Cr3Ge0.5Ir0.5 (space group Pm-3n), statistically disordered mixed crystal
functional: r²SCAN
mean magnitude of ms(Cr) inside atomic spheres: 2.41 μB

Sr4Ir0.75Pd0.25O6 (space group R-3c), statistically disordered mixed crystal
functional: r²SCAN
mean magnitude of ms(Ir) inside atomic spheres: 0.47 μB